First-principles data

ScAl5N6 (space group P-4m2), +0.8% biaxial strain in the (110) plane / r2SCAN meta-GGA (remark: without LO-TO splitting) / highest-frequency Γ mode without LO–TO splitting 853 cm-1
ordered Ba$_{0.5}$Sr$_{0.5}$Au (space group Amm2, no. 38) / r2SCAN meta-GGA / DOS at E$_{F}$ with SOC 0.67 per eV per atom
Y4SnBiSe2 (space group P2/m) / r²SCAN+rVV10 / modulus of elasticity in shear 41.7 GPa / E-modulus 104 GPa / Poisson's ratio (μ) 0.24 / crystal density 6.42 g/cm³ / inverse volume compressibility 67.5 GPa / universal anisotropy 0.95
Cs$_{3}$Rb$_{2}$NpF$_{9}$ (space group P$\bar{3}$m1, no. 164) / r2SCAN meta-GGA / NN Np–F separation 2.16 angstrom / NN Rb–F separation 2.67 angstrom / NN Cs–F separation 2.87 angstrom
GaVO4 (space group C2/m), Cl on O's site, site 4i at 0.14 0 1.0 / r²SCAN with HSE06 band edges (remark: further charges may be stable) / ZPL energy for hole capture by the 0 charge state 2.49 eV / Franck-Condon shift d$_{FC}$ for capture of a hole by a center of charge 0 0.54 eV / average phonon energy ⟨ħω⟩ for hole trapping at a defect of charge 0 83 meV / lower limit of the Huang-Rhys parameter for hole capture at q = 0 6.5 / classical barrier for nonradiative hole capture in charge state 0 1.77 eV / emission maximum assuming radiative hole capture by a center of charge 0 1.95 eV
fluorite-type nickel disilicide, Co at infinite dilution / r2SCAN meta-GGA (remark: it replaces Ni) / dissolution energy at saturation -0.15 eV / volume change of the host lattice -3.6 Å³ per solute atom
BaCaMgAsP (space group Cmc2$_{1}$, no. 36), La-for-Ba substitution / HSE06 hybrid DFT (remark: further charges may be stable) / transition level ε(+1/0) measured from the VBM 1.29 eV / transition level ε(+1/0) measured down from the CBM 0.02 eV
Amm2 BaTiO3(010) on P63/m Si3N4(10-10) / r²SCAN+rVV10 with HSE06 band edges / VBM of BaTiO$_{3}$ relative to Si$_{3}$N$_{4}$ -0.790 eV / CBM of BaTiO$_{3}$ relative to Si$_{3}$N$_{4}$ -3.07 eV